[r²SCAN+U] Ni9O10 (P-1): energy above the convex hull = 42 meV/atom, ρ_calc = 6.39 g/cm3
[r²SCAN+rVV10] RbTlGeOSeS (C2/m): energy above the convex hull = 30 meV/atom, cohesive energy = 3.74 eV atom⁻¹, ρ_calc = 5.11 g/cm3, SOC-corrected formation energy = -1.078 eV atom⁻¹
[r²SCAN+rVV10] Cs2PaCl6 (Fm-3m): energy above the convex hull = 11 meV/atom, cohesive energy = 4.23 eV atom⁻¹, ρ_calc = 4.01 g/cm3, SOC-corrected formation energy = -2.422 eV atom⁻¹
[r²SCAN+U] BaCr(PO4)2 (C2/m): energy above the convex hull = 7 meV/atom, ρ_calc = 3.97 g/cm3
[DFT-r2SCAN] La6Ga11NbO28 (C2): energy above the convex hull = 6 meV/atom, cohesive energy = 5.79 eV atom⁻¹, ρ_calc = 5.89 g/cm3; vs observed: La3Nb0.5Ga5.5O14 (alloy, langasite type, P321): density 5.95 g/cm³ (single crystal, 298 K)
[r²SCAN+rVV10] RbIn5I6 (C2/m): energy above the convex hull = 59 meV/atom, cohesive energy = 2.56 eV atom⁻¹, ρ_calc = 4.67 g/cm3, SOC-corrected formation energy = -0.645 eV atom⁻¹
[r²SCAN+rVV10] Li2Pb3CeSe6 (C2/m): energy above the convex hull = 33 meV/atom, cohesive energy = 3.89 eV atom⁻¹, ρ_calc = 6.65 g/cm3, SOC-corrected formation energy = -1.081 eV atom⁻¹
[r²SCAN+rVV10] Cs2NaTl3Cl6 (C2/m): energy above the convex hull = 58 meV/atom, cohesive energy = 3.16 eV atom⁻¹, ρ_calc = 4.66 g/cm3, SOC-corrected formation energy = -1.643 eV atom⁻¹
[r²SCAN+U] Sr3Mn2O6 (I4/mmm): energy above the convex hull = 27 meV/atom, ρ_calc = 5.26 g/cm3
[DFT-r2SCAN] AgSiF6 (P-1): energy above the convex hull = 4 meV/atom, cohesive energy = 4.21 eV atom⁻¹, ρ_calc = 4.30 g/cm3
[r²SCAN+U] KPaVO4 (Imma): energy above the convex hull = 157 meV/atom, ρ_calc = 5.78 g/cm3, SOC-corrected formation energy = -2.932 eV atom⁻¹
[r²SCAN+U] MnV2TeO7 (P-1): energy above the convex hull = 0.0 meV/atom, ρ_calc = 4.56 g/cm3, SOC-corrected formation energy = -2.093 eV atom⁻¹
[r²SCAN+rVV10] Y3GaSe6 (Cmc2_1): energy above the convex hull = 10 meV/atom, cohesive energy = 5.03 eV atom⁻¹, ρ_calc = 5.22 g/cm3
[r²SCAN+rVV10] K2CdZn2Te4 (C2/m): energy above the convex hull = 31 meV/atom, cohesive energy = 2.62 eV atom⁻¹, ρ_calc = 4.95 g/cm3, SOC-corrected formation energy = -0.769 eV atom⁻¹
[DFT-r2SCAN] Eu3YV4O16 (C222): energy above the convex hull = 1 meV/atom, cohesive energy = 6.18 eV atom⁻¹, ρ_calc = 5.05 g/cm3
[r²SCAN+rVV10] Rb3Pb2NpS6 (C2/m): energy above the convex hull = 0.0 meV/atom, cohesive energy = 3.96 eV atom⁻¹, ρ_calc = 5.29 g/cm3, SOC-corrected formation energy = -1.246 eV atom⁻¹